{"formula": "a-SiO2–B2O3–Li2O (88.3 mol% SiO2, 6.1 mol% B2O3, 5.6 mol% Li2O)", "xc": "r2SCAN+rVV10", "remark": "a learned potential made the glass", "v_L [km s⁻¹]": 5.58, "transverse sound speed c_T [km s⁻¹]": 3.47}
{"formula": "zirconium silicon sulfide", "sg": "P4/nmm, no. 129", "xc": "SCAN", "v_L [km s⁻¹]": 7.34, "S-wave velocity V_S [km s⁻¹]": 4.42, "θ_D [K]": 563}